Calculated properties

According to Stillinger-Weber (force field), Zn$_5$Se$_2$Te$_3$ [R3m] has a unit-cell volume (hexagonal axes) of 784.0 Å³ and a number of formula units Z of 3. At the LDA level, ordered ScSi$_{0.5}$Ge$_{0.5}$S$_3$ [R3] shows a unit-cell volume (hexagonal axes) of 598.4 Å³ and a number of atoms in the cell of 30. At the PET-OMAD-S (machine-learned potential) level, ZrTa3Ga2 [Fmm2] shows a unit-cell volume (Z = 4) of 413.7 Å³. At the r2SCAN level, Li$_2$TlICl$_2$ [I$\bar{4}$2m] shows a unit-cell volume (24 atoms) of 646.9 Å³. According to MACE-MPA-0+D3(BJ) (machine-learned potential), SrCdOTe [Cmc2$_1$] has a unit-cell volume (16 atoms) of 408.5 Å³. At the r2SCAN level, Pb$_3$NdAlTi$_3$O$_{12}$ [Cm] shows a unit-cell volume (40 atoms) of 512.8 Å³. At the PBE level, CdHgSSe [P3m1] shows a unit-cell volume of 113.6 Å³, a number of formula units Z of 1 and a volume per atom of 28.40 Å³. According to PBE, Ba$_2$PdO$_2$I$_2$ [I4/mmm] has a unit-cell volume (14 atoms) of 407.0 Å³.